DFT results

| Crystal | Space group | Case | Method | Remark | Result |
|---|---|---|---|---|---|
| Ca3Fe2Cu2As4 | P2/c | - | r2SCAN | - | energy above the convex hull 8 meV per atom; E_coh 3.94 eV/atom; DOS at the Fermi level 0.22 per eV per atom; γ_band 5.7 mJ/(mol K²); calculated density 5.02 g cm⁻³ |
| BaPuTi2O6 | Pmmm | - | r2SCAN+U | - | energy above the convex hull 13 meV per atom; DOS at the Fermi level 0.35 per eV per atom; γ_band 8.4 mJ/(mol K²); calculated density 7.69 g cm⁻³; formation energy per atom including spin-orbit coupling -3.372 eV/atom |
| rhombohedral Ni2TeSe3 | R-3m | two-dimensional structure, 1L | PBEsol+DMFT | - | γ 7.470 mJ/(mol K²) |
| cubic CaMg3 | Fm-3m | - | r2SCAN | - | frequency of the lowest Γ-point optical mode (negative values denote imaginary frequencies) 169.8 cm^-1; directionally averaged linear coefficient of thermal expansion (CTE) at 300 K 23.04 ×10⁻⁶ K⁻¹; heat-capacity-weighted average of the mode Grüneisen parameters at 300 K 1.464; constant-pressure heat capacity at 300 K 98.56 J/(mol K); entropy at 298.15 K 134.96 J/(mol K) |
| tetragonal Pt7Al2Sn | I4/mmm | - | r2SCAN | - | energy above the convex hull 77 meV per atom; E_coh 5.65 eV/atom; DOS at the Fermi level 0.35 per eV per atom; γ_band 8.3 mJ/(mol K²); calculated density 15.78 g cm⁻³; formation energy per atom including spin-orbit coupling -0.588 eV/atom |
| monoclinic CaPt2Ge2 | C2/m | - | r2SCAN | - | energy above the convex hull 23 meV per atom; E_coh 5.06 eV/atom; DOS at the Fermi level 0.30 per eV per atom; γ_band 3.50 mJ/(mol K²); calculated density 10.01 g cm⁻³; formation energy per atom including spin-orbit coupling -0.801 eV/atom |
| monoclinic Nb2Mn3Pt4 | C2/m | - | r2SCAN | - | energy above the convex hull 94 meV per atom; E_coh 5.62 eV/atom; DOS at the Fermi level 0.55 per eV per atom; γ_band 11.70 mJ/(mol K²); calculated density 13.59 g cm⁻³; formation energy per atom including spin-orbit coupling -0.582 eV/atom |
| Ti5Ni4Ir | P4/mmm | - | r2SCAN | - | energy above the convex hull 67 meV per atom; E_coh 5.38 eV/atom; DOS at the Fermi level 0.78 per eV per atom; γ_band 18.3 mJ/(mol K²); calculated density 8.04 g cm⁻³; formation energy per atom including spin-orbit coupling -0.460 eV/atom |
| tetragonal VNi4S4 | I-42m | - | PBEsol+DMFT | - | γ 56.043 mJ/(mol K²) |
| orthorhombic Ta6VFe | Fmmm | - | PBEsol+DMFT | - | γ 23.800 mJ/(mol K²) |
| trigonal Au4In3Sn2Sb | P3m1 | - | r2SCAN | - | energy above the convex hull 48 meV per atom; E_coh 3.17 eV/atom; DOS at the Fermi level 0.35 per eV per atom; γ_band 8.3 mJ/(mol K²); calculated density 10.38 g cm⁻³; formation energy per atom including spin-orbit coupling -0.183 eV/atom |
| rhombohedral Y2FeB | R3m | - | r2SCAN+rVV10 | - | energy above the convex hull 126 meV per atom; E_coh 5.11 eV/atom; DOS at the Fermi level 0.59 per eV per atom; γ_band 5.52 mJ/(mol K²); calculated density 5.00 g cm⁻³ |
| orthorhombic Pd3Pt3Cu2 | Pmmm | - | r2SCAN | - | energy above the convex hull 7 meV per atom; E_coh 4.75 eV/atom; DOS at the Fermi level 0.89 per eV per atom; γ_band 16.80 mJ/(mol K²); calculated density 15.01 g cm⁻³; formation energy per atom including spin-orbit coupling -0.098 eV/atom |
| orthorhombic Bi2HgNpO8 | Cmmm | - | r2SCAN | - | energy above the convex hull 114 meV per atom; E_coh 4.22 eV/atom; DOS at the Fermi level 0.14 per eV per atom; γ_band 4.1 mJ/(mol K²); calculated density 8.91 g cm⁻³; formation energy per atom including spin-orbit coupling -1.492 eV/atom |
| Ba3SrCa2W2O12 | P1 | - | r2SCAN | - | phonon entropy at 50 K 54 J/(mol K); phonon entropy at 100 K 160 J/(mol K); phonon entropy at 200 K 354 J/(mol K); phonon entropy at 298 K 504 J/(mol K); phonon entropy at 600 K 812 J/(mol K); phonon entropy at 1000 K 1058 J/(mol K) |
| L21 TiFe2Ga | - | - | PBEsol+DMFT | - | γ 23.280 mJ/(mol K²) |
| La2Au2Al | C2/m | - | r2SCAN | - | energy above the convex hull 52 meV per atom; E_coh 4.46 eV/atom; DOS at the Fermi level 0.83 per eV per atom; γ_band 9.80 mJ/(mol K²); calculated density 9.19 g cm⁻³; formation energy per atom including spin-orbit coupling -0.831 eV/atom |
| Pb-substituted Cu5Sn4 (5 of 12 Sn sites) | - | - | r2SCAN | - | relative formation volume -5.27 %; formation enthalpy ΔH_f 0.0371 eV/atom; energy with respect to the most stable combination of other phases 0.064 eV/atom |
| tetragonal NaAlSe2 | I4/mcm | - | r2SCAN | - | C_V,m at 50 K 37.2 J/(mol K); C_V,m at 100 K 64.4 J/(mol K); C_V,m at 200 K 85.6 J/(mol K); C_V,m at 298 K 92.4 J/(mol K); C_V,m at 600 K 98.0 J/(mol K); C_V,m at 1000 K 99.2 J/(mol K) |
| tetragonal ScPt5Al | P4/mmm | - | r2SCAN | - | energy above the convex hull 72 meV per atom; E_coh 6.10 eV/atom; DOS at the Fermi level 0.58 per eV per atom; γ_band 9.66 mJ/(mol K²); calculated density 15.51 g cm⁻³; formation energy per atom including spin-orbit coupling -0.914 eV/atom |
| tetragonal MnNiAl2 | P4/mmm | - | PBEsol, quasi-harmonic to first order, at constant pressure, with the electrons' part, if any | - | isobaric heat capacity C_p at 300 K (PBEsol) 90.8 J/(mol K) |
| orthorhombic ScPd3Sn | Cmcm | - | r2SCAN | - | energy above the convex hull 4 meV per atom; E_coh 4.72 eV/atom; DOS at the Fermi level 0.42 per eV per atom; γ_band 5.00 mJ/(mol K²); calculated density 9.49 g cm⁻³; formation energy per atom including spin-orbit coupling -0.801 eV/atom |
| cubic NbMo2Cr | F-43m | - | r2SCAN | - | energy above the convex hull 148 meV per atom; E_coh 5.23 eV/atom; DOS at the Fermi level 0.46 per eV per atom; γ_band 4.32 mJ/(mol K²); calculated density 9.17 g cm⁻³ |
| orthorhombic MoNi5Rh6 | Cmmm | - | r2SCAN | - | energy above the convex hull 55 meV per atom; E_coh 5.17 eV/atom; DOS at the Fermi level 0.86 per eV per atom; γ_band 24.2 mJ/(mol K²); calculated density 10.97 g cm⁻³ |
| orthorhombic Cs2CuNbSe4 | Fddd | - | r2SCAN+rVV10 | - | C_V,m at 50 K 100.8 J/(mol K); C_V,m at 100 K 149.6 J/(mol K); C_V,m at 200 K 181.6 J/(mol K); C_V,m at 298 K 190.4 J/(mol K); C_V,m at 600 K 197.6 J/(mol K); C_V,m at 1000 K 198.4 J/(mol K) |
| Sc2Ti2O7 | C2/m | - | r2SCAN | - | phonon entropy at 50 K 9 J/(mol K); phonon entropy at 100 K 41 J/(mol K); phonon entropy at 200 K 121 J/(mol K); phonon entropy at 298 K 192 J/(mol K); phonon entropy at 600 K 354 J/(mol K); phonon entropy at 1000 K 487 J/(mol K) |
| glassy Ge42As28Se30 (at.%) | - | - | r2SCAN+rVV10 | a learned potential made the glass | vibrational entropy at 300 K 4.55 k_B per atom; vibrational zero-point energy 28.6 meV per atom |
| Sr2IrSn6 | Amm2 | - | r2SCAN | - | energy above the convex hull 97 meV per atom; E_coh 3.77 eV/atom; DOS at the Fermi level 0.50 per eV per atom; γ_band 10.53 mJ/(mol K²); calculated density 6.90 g cm⁻³; formation energy per atom including spin-orbit coupling -0.405 eV/atom |
| Sc2TaRh5B2 | P4/mbm | - | r2SCAN | - | energy above the convex hull 21 meV per atom; E_coh 6.41 eV/atom; DOS at the Fermi level 0.31 per eV per atom; γ_band 7.3 mJ/(mol K²); calculated density 9.78 g cm⁻³; formation energy per atom including spin-orbit coupling -0.846 eV/atom |
| monoclinic AmI2 | P2_1/c | - | r2SCAN+rVV10 | - | phonon entropy at 50 K 42.6 J/(mol K); phonon entropy at 100 K 85.2 J/(mol K); phonon entropy at 200 K 134.4 J/(mol K); phonon entropy at 298 K 163.8 J/(mol K); phonon entropy at 600 K 216.0 J/(mol K); phonon entropy at 1000 K 254.1 J/(mol K) |
| cubic Mg2Rh6C | Fm-3m | - | r2SCAN | - | energy above the convex hull 0.0 meV per atom; E_coh 5.14 eV/atom; DOS at the Fermi level 0.61 per eV per atom; γ_band 12.96 mJ/(mol K²); calculated density 9.27 g cm⁻³ |
| chalcopyrite MgSiP2 | I-42d | - | r2SCAN | - | frequency of the lowest Γ-point optical mode (negative values denote imaginary frequencies) 133.2 cm^-1; directionally averaged linear coefficient of thermal expansion (CTE) at 300 K 3.170 ×10⁻⁶ K⁻¹; heat-capacity-weighted average of the mode Grüneisen parameters at 300 K 0.455; constant-pressure heat capacity at 300 K 82.80 J/(mol K); entropy at 298.15 K 86.80 J/(mol K) |